hexagonal Rb2GeF6 in P6_3mc, no. 186 was studied in r²SCAN, where its energy above the ground-state hull equals 0.0 meV/atom, its E_coh equals 4.19 eV per atom and its theoretical density equals 4.06 g cm⁻³.
trigonal CaLaAgF6 in P3, no. 143 was studied in r²SCAN, where its energy above the ground-state hull equals 15 meV/atom, its E_coh equals 5.23 eV per atom and its theoretical density equals 5.38 g cm⁻³.
La3Si6N11 in P4bm was studied in r²SCAN, where its energy above the ground-state hull equals 0.0 meV/atom, its E_coh equals 6.15 eV per atom and its theoretical density equals 4.87 g cm⁻³.
Within r2SCAN+rVV10, monoclinic Cs4AgIBr2 in P2/m, no. 10 is found to have an energy above the ground-state hull of 97 meV/atom, an E_coh of 2.72 eV per atom, a theoretical density of 3.79 g cm⁻³ and an energy of formation including the spin-orbit interaction of -1.379 eV per atom.
Within r2SCAN+rVV10, CsLiYBr5 in C2/c is found to have an energy above the ground-state hull of 52 meV/atom, an E_coh of 3.78 eV per atom and a theoretical density of 3.67 g cm⁻³.
Within r²SCAN, cubic Cs2CaPuO6 in Fm-3m, no. 225 is found to have an energy above the ground-state hull of 88 meV/atom, an E_coh of 4.67 eV per atom, a theoretical density of 6.24 g cm⁻³ and an energy of formation including the spin-orbit interaction of -2.375 eV per atom.
orthorhombic Mg3MnN3 in Cmcm, no. 63 was studied in r²SCAN, where its energy above the ground-state hull equals 83 meV/atom, its E_coh equals 4.03 eV per atom and its theoretical density equals 3.50 g cm⁻³.
Within r²SCAN, rhombohedral Sr6Bi2Al12O27 in R3, no. 146 is found to have an energy above the ground-state hull of 0.0 meV/atom, an E_coh of 6.00 eV per atom, a theoretical density of 4.33 g cm⁻³ and an energy of formation including the spin-orbit interaction of -3.109 eV per atom.
Within r2SCAN+rVV10, triclinic C16H10F4I2N6O2 in P-1, no. 2 is found to have an energy above the ground-state hull of 314 meV/atom, an E_coh of 4.96 eV per atom, a theoretical density of 2.35 g cm⁻³ and an energy of formation including the spin-orbit interaction of -0.267 eV per atom.
Within r2SCAN+rVV10, orthorhombic TiVSe2I2 in Imm2, no. 44 is found to have an energy above the ground-state hull of 16 meV/atom, an E_coh of 4.09 eV per atom, a theoretical density of 5.35 g cm⁻³ and an energy of formation including the spin-orbit interaction of -1.054 eV per atom.
Within r2SCAN+rVV10, CsNa2Cd2Cl7 in I4/mmm is found to have an energy above the ground-state hull of 18 meV/atom, an E_coh of 3.07 eV per atom and a theoretical density of 3.53 g cm⁻³.
Within r2SCAN+U, rhombohedral NiMn15O32 in R-3m, no. 166 is found to have an energy above the ground-state hull of 81 meV/atom and a theoretical density of 4.43 g cm⁻³.
Within r2SCAN+U+rVV10, FeCl6 in P-1 is found to have an energy above the ground-state hull of 91 meV/atom and a theoretical density of 2.59 g cm⁻³.
Within r2SCAN+rVV10, CePdI6 in P-31m is found to have an energy above the ground-state hull of 86 meV/atom, an E_coh of 3.04 eV per atom, a theoretical density of 5.34 g cm⁻³ and an energy of formation including the spin-orbit interaction of -0.848 eV per atom.
Within r2SCAN+rVV10, RbSr2USe5 in Immm is found to have an energy above the ground-state hull of 87 meV/atom, an E_coh of 4.48 eV per atom, a theoretical density of 4.94 g cm⁻³ and an energy of formation including the spin-orbit interaction of -1.796 eV per atom.
Within r2SCAN+rVV10, K2ZnI2Br2 in Ama2 is found to have an energy above the ground-state hull of 0.0 meV/atom, an E_coh of 2.78 eV per atom, a theoretical density of 3.71 g cm⁻³ and an energy of formation including the spin-orbit interaction of -1.431 eV per atom.